Calculated properties

compound & symmetry & functional & result \\
\hline
SrMnHgP$_{2}$ & #11 & r²SCAN & conventional cell volume 225.5 Å³; number of formula units Z 2 \\
Co$_{2}$CuAl & #123 & PBEsol & unit cell volume (Z = 1) 44.60 Å³; volume per atom 11.15 Å³ \\
skutterudite CoP$_{3}$ & - & PBE & unit cell volume (32 atoms) 460.8 Å³ \\
Sc$_{6}$As$_{2}$S & #189 & r²SCAN & cell volume V (Z = 1) 172.3 Å³ \\
BaSrGe2O6 & Fm-3m & LDA & cell volume V (40 atoms) 450.2 Å³; volume per atom 11.26 Å³ \\
UAsTe & #129 & PET-OMat-S (machine-learned potential) & volume of the conventional unit cell 151.4 Å³; number of atoms in the cell 6 \\
ScMg$_{2}$Cu & #139 & r²SCAN & cell volume V 311.5 Å³; number of atoms in the cell 16 \\
rhodochrosite (manganese(II) carbonate) & R-3c, no. 167 & vdW-DF-cx & volume of the conventional unit cell (hexagonal axes, 30 atoms) 303.6 Å³ \\
InGaO$_{3}$ & #8 & r²SCAN & cell volume V 238.7 Å³; number of atoms in the cell 20 \\
ZnHfSiO$_{5}$ & #15 & SevenNet-0+D3(BJ) (machine-learned potential) & cell volume V (32 atoms) 415.7 Å³; volume per atom 12.99 Å³ \\
HgHSF & #11 & HSE06+D3 & unit cell volume 150.6 Å³; number of atoms in the cell 8 \\
AgAuRu2Se5 & R3m & r²SCAN+rVV10 & unit cell volume (hexagonal axes, 27 atoms) 568.1 Å³; volume per atom 21.04 Å³ \\
Sc$_{3}$Sb$_{2}$Se & #164 & r²SCAN & volume of the conventional unit cell 142.3 Å³; number of atoms in the cell 6; volume per atom 23.71 Å³ \\
PdHg$_{6}$ & #166 & PET-OMat-S (machine-learned potential) & unit cell volume (hexagonal axes) 653.9 Å³; number of formula units Z 3 \\
Cr$_{3}$B$_{4}$ & #71 & MACE-MPA-0 (machine-learned potential) & cell volume V 110.9 Å³; number of formula units Z 2 \\
V$_{6}$Cr$_{5}$Al & #71 & PBEsol & cell volume (Z = 2) 293.2 Å³ \\
MgSiSe$_{3}$ & #148 & r²SCAN & unit cell volume (hexagonal axes, 30 atoms) 638.2 Å³ \\
RuCoAs & Pnma & PBE & cell volume 156.8 Å³; number of atoms in the cell 12 \\
Pt$_{5}$NiSb & #123 & PBEsol & cell volume (Z = 1) 113.1 Å³; volume per atom 16.16 Å³ \\
Si$_{31}$C$_{33}$ & #215 & r²SCAN & volume of the unit cell 651.5 Å³; number of formula units Z 1; volume per atom 10.18 Å³ \\
ordered LaGa$_{0.5}$Al$_{2.5}$ & #38 & r²SCAN & unit cell volume (16 atoms) 356.6 Å³ \\
AlMo$_{3}$N$_{5}$ & #26 & r²SCAN & unit-cell volume (36 atoms) 364.7 Å³ \\
Nb$_{4}$AlC$_{2}$ & #166 & PET-MAD-S 1.6 (machine-learned potential) & unit-cell volume (hexagonal axes, 21 atoms) 303.2 Å³ \\
Ti4C2PSe & P-6m2 & MACE-MPA-0 (machine-learned potential) & unit cell volume 104.2 Å³; number of formula units Z 1 \\
HfRh3 & Pm-3m & rev-vdW-DF2 & unit cell volume (4 atoms) 60.69 Å³ \\
TiFeSb & #186 & r²SCAN & unit cell volume (Z = 2) 103.0 Å³ \\
AuI & #138 & r²SCAN+rVV10 & volume of the conventional unit cell (Z = 4) 255.2 Å³; volume per atom 31.90 Å³ \\
Mg$_{2}$ZnSe$_{2}$Te & #119 & HSE06 & cell volume V 328.8 Å³; number of atoms in the cell 12 \\
Ra$_{4}$BaO$_{5}$ & #166 & r²SCAN+rVV10 & conventional cell volume (hexagonal axes) 660.3 Å³; number of atoms in the cell 30 \\
RhCu$_{2}$ & #63 & AM05 & unit cell volume 146.5 Å³; number of atoms in the cell 12; volume per atom 12.21 Å³ \\
SnCdO$_{2}$ & #99 & CHGNet 0.3.0+D3(BJ) (machine-learned potential) & volume of the unit cell (Z = 1) 63.31 Å³ \\
Cr$_{2}$Ir & #63 & HISS & unit cell volume (Z = 4) 146.8 Å³; volume per atom 12.24 Å³ \\